HSE06+D3(BJ) gives La<sub>2</sub>SeF<sub>2</sub>Cl<sub>2</sub> in R-3m (+2.4% uniaxial strain along [1-100], other dimensions held) a minimum optical phonon frequency ω<sub>min</sub> at the Γ point (imaginary modes negative) of 56.03 cm-1.
PBEsol predicts that TiRh<sub>4</sub>Al<sub>3</sub> in I4/mmm has a minimum optical phonon frequency ω<sub>min</sub> at the Γ point (imaginary modes negative) of 137.4 cm-1.
LDA predicts that BaBi in P-6m2 has a minimum optical phonon frequency ω<sub>min</sub> at the Γ point (imaginary modes negative) of 59.16 cm-1.
SevenNet-l3i5 (machine-learned potential) gives LaPtBi<sub>2</sub> in P4/nmm a minimum optical phonon frequency ω<sub>min</sub> at the Γ point (imaginary modes negative) of 17.71 cm-1.
PET-OMAD-S (machine-learned potential) predicts that Mg3Zn3Se5Te in P3m1 has a minimum optical phonon frequency ω<sub>min</sub> at the Γ point (imaginary modes negative) of 24.41 cm-1.
HSE06 gives WCu<sub>4</sub> in I4/m a minimum optical phonon frequency ω<sub>min</sub> at the Γ point (imaginary modes negative) of 131.0 cm-1.
r²SCAN gives ordered In<sub>0.25</sub>Ga<sub>0.75</sub>P in Amm2 a minimum optical phonon frequency ω<sub>min</sub> at the Γ point (imaginary modes negative) of 63.80 cm-1, an isotropic average of the lattice thermal conductivity tensor at 300 K of 48.84 W/(m·K) and a direction-averaged lattice contribution to the thermal conductivity at 300 K with every element isotopically pure of 50.69 W/(m·K).
LDA predicts that SrSnS<sub>2</sub> in R-3m has a minimum optical phonon frequency ω<sub>min</sub> at the Γ point (imaginary modes negative) of 72.76 cm-1.